Simulation summary

crystal & space group & theory & result \\
\hline
FeO(OH) & P21/c & r2SCAN+U & cell volume V (16 atoms) 130.2 Å³; volume per atom 8.140 Å³ \\
LaRh$_{6}$Be$_{4}$ & P-6m2, hexagonal & r2SCAN & cell volume V (Z = 1) 145.9 Å³ \\
Si$_{6}$C$_{5}$Ge & Cm, monoclinic & PET-OMAD-S (machine-learned potential) & cell volume V 281.0 Å³; number of atoms in the cell 24 \\
Ba2CoSbO6 & I4/mmm & r2SCAN+U & cell volume V 267.2 Å³; number of atoms in the cell 20; volume per atom 13.36 Å³ \\
MgCdCu$_{4}$P$_{4}$ & C2/m, monoclinic & r2SCAN & cell volume V 320.9 Å³; number of atoms in the cell 20 \\
UOsB$_{4}$ & Cmmm, orthorhombic & r2SCAN & cell volume V (24 atoms) 246.5 Å³ \\
WRu$_{6}$Ti$_{5}$ & Cmmm, orthorhombic & HSEsol & cell volume V 336.0 Å³; number of formula units Z 2 \\
PdPtSb & F-43m & HSE06 & cell volume V (Z = 4) 235.4 Å³ \\
In$_{8}$BiAs$_{7}$ & F-43m, cubic & r2SCAN & cell volume V (64 atoms) 1898 Å³ \\
TiNiSi$_{3}$ & Cmmm, orthorhombic & PBEsol & cell volume V (20 atoms) 279.9 Å³; volume per atom 14.00 Å³ \\
LaTe$_{2}$ & C2/m, monoclinic & LDA & cell volume V 416.9 Å³; number of formula units Z 4 \\
Hf4Mn3Zn6 & R-3m & r2SCAN & cell volume V (hexagonal axes) 629.8 Å³; number of atoms in the cell 39 \\
Ca$_{9}$Te$_{2}$Se & C2/m, monoclinic & r2SCAN & cell volume V 932.7 Å³; number of atoms in the cell 24 \\
Ti$_{2}$ZnGa & P4/mmm, tetragonal & PBEsol & cell volume V 59.77 Å³; number of formula units Z 1 \\
GeSiN$_{2}$O & P2$_{1}$, monoclinic & LDA & cell volume V 126.4 Å³; number of formula units Z 2; volume per atom 12.64 Å³ \\
Rb$_{2}$PbPuSe$_{4}$ & P2/m, monoclinic & r2SCAN+rVV10 & cell volume V (8 atoms) 256.2 Å³ \\
Ba$_{7}$AgNb$_{16}$O$_{48}$ & Pm, monoclinic & r2SCANh & cell volume V 983.5 Å³; number of atoms in the cell 72 \\
CaMgTi4O10 & Amm2 & PET-OMat-S+D3(BJ) (machine-learned potential) & cell volume V (32 atoms) 446.8 Å³; volume per atom 13.96 Å³ \\
Ba$_{2}$PtAu & Fm-3m, cubic & r2SCAN & cell volume V (Z = 4) 473.6 Å³ \\
ScSeF & P6$_{3}$/mmc, hexagonal & r2SCAN & cell volume V 95.57 Å³; number of formula units Z 2; volume per atom 15.93 Å³ \\
Ga$_{3}$Sb$_{2}$As & I-4m2, tetragonal & SevenNet-l3i5 (machine-learned potential) & cell volume V (12 atoms) 329.4 Å³ \\
PdNi$_{3}$ & C2/m, monoclinic & PET-OMat-S (machine-learned potential) & cell volume V (8 atoms) 96.25 Å³ \\
Ba$_{3}$Cu$_{2}$Au$_{2}$ & Immm, orthorhombic & PBE & cell volume V (Z = 2) 443.1 Å³ \\
PbSi2C3 & P3m1 & LAK & cell volume V (Z = 1) 78.83 Å³; volume per atom 13.14 Å³ \\
GaAlS$_{2}$ & Pnma, orthorhombic & r2SCAN & cell volume V 347.6 Å³; number of formula units Z 4 \\
BaPd2Bi2 & P21/m & r2SCAN+rVV10 & cell volume V (Z = 2) 260.3 Å³; volume per atom 26.03 Å³ \\
KBa$_{2}$PbTi$_{2}$Nb$_{2}$O$_{12}$ & P-4m2, tetragonal & r2SCAN & cell volume V 258.0 Å³; number of formula units Z 1 \\
Sn$_{7}$Ga$_{2}$O$_{6}$ & C2/m, monoclinic & PBEsol & cell volume V (30 atoms) 529.1 Å³ \\
NbWS$_{3}$Se & P3m1, trigonal & GFN1-xTB (tight binding) & cell volume V (6 atoms) 102.2 Å³ \\
Sr$_{8}$Sn$_{7}$AsO$_{24}$ & P1, triclinic & r2SCANh & cell volume V (80 atoms) 1043 Å³; volume per atom 13.04 Å³ \\
fcc Ru & - & SevenNet-0 (machine-learned potential) & cell volume V 55.78 Å³; number of atoms in the cell 4 \\
InNiSn & P4/nmm, tetragonal & MACE-MPA-0 (machine-learned potential) & cell volume V (Z = 2) 121.1 Å³; volume per atom 20.18 Å³ \\